Crystal; Symmetry; Method; Volume by a learned potential, on a structure that it relaxed and DFT didn't [Å³ per atom]; Formation energy by a learned potential, on a structure that it relaxed and DFT didn't [eV per atom]; Energy above rivals by a learned potential, on a structure that it relaxed and DFT didn't [meV per atom]
NaK2B3F12; P2_13, No. 198; a learned potential, on a structure that the potential relaxed and DFT didn't; 15.79; -3.226; 34